Within r²SCAN+rVV10, La3CSb (Cmcm) is found to have an energy above the convex hull of 47 meV/atom, a cohesive energy of the solid of 5.37 eV atom⁻¹, a D(EF) of 0.64 per eV per atom, an unrenormalized Sommerfeld coefficient γ0 of 7.55 mJ/(mol K²), a density of 6.56 g cm⁻³ and an energy of formation including the spin-orbit interaction of -0.736 eV atom⁻¹. Cr3Mn (P4/mmm) was studied in r2SCAN, where its energy above the convex hull equals 23 meV/atom, its cohesive energy of the solid equals 3.40 eV atom⁻¹, its D(EF) equals 0.47 per eV per atom, its unrenormalized Sommerfeld coefficient γ0 equals 4.48 mJ/(mol K²) and its density equals 6.49 g cm⁻³. Ni3AlSi2 (P-3m1) was studied in r2SCAN, where its energy above the convex hull equals 88 meV/atom, its cohesive energy of the solid equals 4.94 eV atom⁻¹, its D(EF) equals 0.22 per eV per atom, its unrenormalized Sommerfeld coefficient γ0 equals 3.12 mJ/(mol K²) and its density equals 6.47 g cm⁻³. Within r²SCAN+rVV10, CoNb2Se6 (C2/m) is found to have an energy above the convex hull of 60 meV/atom, a cohesive energy of the solid of 4.59 eV atom⁻¹, a D(EF) of 0.13 per eV per atom, an unrenormalized Sommerfeld coefficient γ0 of 2.70 mJ/(mol K²) and a density of 6.07 g cm⁻³.